With HSE06 with spin–orbit coupling, we obtain for hexagonal CdSe a undoped carriers of each sign (900 K) of 2.6e+15 per cm³.
With r2SCAN+rVV10, we obtain for Im-3m Nb(110) on Pnma CuSbS2(001) (remark: this method failed a lab check: work of separation) a work of separation of 3.19 J/m².
With r2SCAN+rVV10 shifted to the HSE06 gap, we obtain for K3CeBi2S6 (C2/m) a refractive index at 589 nm (perpendicular to the ab plane) of 2.24, a refractive index at 589 nm (along b) of 2.42 and a refractive index at 589 nm (along a) of 2.42.
Calculations on TaW2MoN4 (Amm2) with PET-MAD-S 1.6 (machine-learned potential) yield a shear modulus (Hill average) of 126.3 GPa, a Young's modulus (Hill average) of 331.5 GPa, a Poisson's ratio (Hill average) of 0.313, a longitudinal speed of sound in a polycrystal of 5.726 km/s, a transverse speed of sound in a polycrystal of 2.990 km/s and an elastic Debye temperature of 457.8 K.
With r2SCAN, we obtain for LaYH4 (P4/mmm) a formation energy of -0.76 eV/atom.
With PBEsol, we obtain for BaLuO6I (P312) (+2% biaxial strain parallel to (0001)) a volume of 16.6 Å³/atom.
With r2SCAN, we obtain for KSb(PO4)2 (R-3) an electron effective mass of 1.10 m_e.
With r2SCAN, we obtain for Gd(IO3)3 (P21/c) an electrons per atom (filled shells, Gd 5d) of 1.1, a band centre from the valence band top (filled shells, Gd 5d) of -3.26 eV, an electrons per atom (filled shells, Gd 4f) of 7.1, a band centre from the valence band top (filled shells, Gd 4f) of -2.32 eV, an electrons per atom (filled shells, I 5p) of 2.2 and a band centre from the valence band top (filled shells, I 5p) of -4.88 eV.
With r2SCAN+rVV10, we obtain for C16H12N2NiO8S4 (P-1) a quadrupole coupling size (Ni) of 52.5 MHz and a highest NQR line (Ni) of 26.3 MHz.
With r2SCAN, we obtain for Ca2Cu2Sn3 (C2/m) an electrons per atom (filled shells, Cu 3d) of 9.8, a band centre from the Fermi level (filled shells, Cu 3d) of -3.25 eV, an electrons per atom (filled shells, Sn 5s) of 1.6, a band centre from the Fermi level (filled shells, Sn 5s) of -7.23 eV, an electrons per atom (filled shells, Sn 5p) of 3.3 and a band centre from the Fermi level (filled shells, Sn 5p) of -2.82 eV.
Calculations on Pt3Cu2Ag (P-3m1) with r2SCAN yield a volume of 14.4 Å³/atom.
With HSE06 with spin–orbit coupling, we obtain for p-type carriers in V2O5 (P21/c) (remark: The holes are so heavy that they may hop rather than move in bands, which the calculation assumes) a Seebeck coefficient at 600 K (doping 1e+18 per cm³) of 840 μV/K, a Seebeck coefficient at 600 K (doping 1e+19 per cm³) of 642 μV/K, a Seebeck coefficient at 600 K (doping 1e+20 per cm³) of 444 μV/K and a Seebeck coefficient at 600 K (doping 1e+21 per cm³) of 246 μV/K.